Task: estimate the r²SCAN+rVV10 result for C24H20I2N4O10 [P-1].
Answer: m_h* along [110] 0.46 m_e

Q: What does r2SCAN meta-GGA give for Rh2CsF7 [No. 15]?
A: The m_h at 5° to the (100) plane normal is 5.4 m_e and the effective mass of holes at 5° to the c-axis is 43 m_e.

Task: estimate the r²SCAN+rVV10 result for PbO [No. 63].
Answer: effective mass of holes in the a direction 0.56 m_e, hole eff. mass (c direction) 0.62 m_e and effective hole mass parallel to b 2.8 m_e

Q: What does r2SCAN meta-GGA give for AlGa3N4 [No. 6]?
A: The effective hole mass parallel to b is 1.1 m_e, the hole eff. mass (c direction) is 1.8 m_e and the effective mass of holes in the a direction is 2.2 m_e.

Q: What does r²SCAN+U+rVV10 give for K2Tl2MnCl6 [C2/m]?
A: The effective hole mass parallel to b is 2.7 m_e, the m_h* (16° from c*) is 3.0 m_e and the hole eff. mass (16° from a) is 17 m_e.

Q: What does r²SCAN+U+rVV10 give for TlGe2VBr8 [P-3]?
A: The hole effective mass in the ab plane is 2.9 m_e and the hole eff. mass (c direction) is 30 m_e.

Q: What does r2SCAN meta-GGA give for NdP5O14 [No. 14]?
A: The effective mass of holes at 6° to the c-axis is 19 m_e and the effective hole mass parallel to b is 23 m_e.

Task: estimate the r2SCAN meta-GGA result for ZnMgO2 [No. 156].
Answer: hole effective mass in the ab plane 1.3 m_e and hole eff. mass (c direction) 23 m_e

Q: What does r²SCAN+rVV10 give for Ga2HgPo4 [No. 82]?
A: The hole effective mass in the ab plane is 0.34 m_e and the hole eff. mass (c direction) is 0.42 m_e.

Task: estimate the r²SCAN+rVV10 result for Ba3SiO [No. 62].
Answer: hole eff. mass (c direction) 0.55 m_e, effective hole mass parallel to b 0.79 m_e and effective mass of holes in the a direction 0.82 m_e

Q: What does r²SCAN+rVV10 give for BiPm2Na3Se6 [No. 12]?
A: The hole eff. mass (12° from a) is 1.0 m_e, the effective hole mass parallel to b is 1.4 m_e and the m_h* (12° from c*) is 4.3 m_e.

Q: What does r²SCAN+rVV10 give for C17H8F3N5 [No. 2]?
A: The hole effective mass m_h* at 12° from [010] is 4.0 m_e, the m_h* (10° from c*) is 6.4 m_e and the m_h at 14° to the (100) plane normal is 19 m_e.

Q: What does r²SCAN+rVV10 give for WOTe7Cl5 [Pcca]?
A: The effective hole mass parallel to b is 5.3 m_e, the hole eff. mass (c direction) is 21 m_e and the effective mass of holes in the a direction is 46 m_e.

Q: What does r²SCAN+rVV10 give for C14H14Br2N6O [P-1]?
A: The effective mass of holes at 15° to the c-axis is 9.1 m_e, the hole effective mass m_h* at 23° from the b* axis is 9.5 m_e and the m_h at 3° to the (100) plane normal is 39 m_e.

Task: estimate the r²SCAN+rVV10 result for Pb4BaS5 [No. 71].
Answer: effective hole mass parallel to b 0.21 m_e, effective mass of holes in the a direction 0.39 m_e and hole eff. mass (c direction) 0.48 m_e

Task: estimate the r²SCAN+U result for UK2Br5 [No. 62].
Answer: effective hole mass parallel to b 20 m_e and hole eff. mass (c direction) 31 m_e

Q: What does r2SCAN meta-GGA give for BaMnCm2S5 [No. 140]?
A: The hole effective mass in the ab plane is 2.4 m_e and the hole eff. mass (c direction) is 1.8 m_e.

Q: What does r²SCAN+rVV10 give for GaScTl2Cl6 [No. 148]?
A: The hole effective mass in the ab plane is 1.2 m_e and the hole eff. mass (c direction) is 1.6 m_e.

Q: What does r²SCAN+U give for Ni2BaF8 [No. 5]?
A: The effective mass of holes at 5° to the c-axis is 2.0 m_e, the effective hole mass parallel to b is 3.7 m_e and the m_h at 5° to the (100) plane normal is 4.7 m_e.

Task: estimate the r2SCAN meta-GGA result for Sc3O4I [No. 63].
Answer: effective mass of holes in the a direction 0.94 m_e, effective hole mass parallel to b 2.0 m_e and hole eff. mass (c direction) 2.5 m_e

Task: estimate the r2SCAN meta-GGA result for KAg2AsO4 [I-42m].
Answer: hole effective mass in the ab plane 0.98 m_e and hole eff. mass (c direction) 2.5 m_e

Task: estimate the r²SCAN+rVV10 result for K3Rb4O2I3 [No. 71].
Answer: effective hole mass parallel to b 0.53 m_e and effective mass of holes in the a direction 9.6 m_e

Q: What does r²SCAN+U+rVV10 give for WTl2I2Cl4 [No. 12]?
A: The effective mass of holes at 2° to the c-axis is 0.43 m_e, the effective hole mass parallel to b is 4.0 m_e and the m_h at 2° to the (100) plane normal is 12 m_e.

Q: What does r2SCAN meta-GGA give for ZnRb3B5O10 [No. 14]?
A: The effective hole mass parallel to b is 14 m_e.